rhombohedral Y2AsP in R-3m, #166 by r2SCAN → imaginary part of the interband dielectric function at 0.5 eV 0.63, imaginary part of the interband dielectric function at 0.75 eV 0.45, imaginary part of the interband dielectric function at 1 eV 6.6, imaginary part of the interband dielectric function at 1.25 eV 10, imaginary part of the interband dielectric function at 1.5 eV 12, imaginary part of the interband dielectric function at 2 eV 10
Ti2AlN in P63/mmc by r2SCAN → bulk resistivity times mean free path along the axis where the product is largest 14.2 ×10⁻¹⁶ Ω m²
monoclinic disodium hexatitanate in C2/m, #12 by r2SCAN → elastic modulus c44 59.9 GPa, elastic modulus c55 35.1 GPa, elastic modulus c66 9.8 GPa, elastic modulus c15 6.3 GPa, elastic modulus c25 -1.0 GPa, elastic modulus c35 19.9 GPa
monoclinic Cu2SiS3 in Cc by full matrix elements in PBEsol, on HSE06's bands → electron mobility calculated with full electron–phonon matrix elements 560 cm2/V·s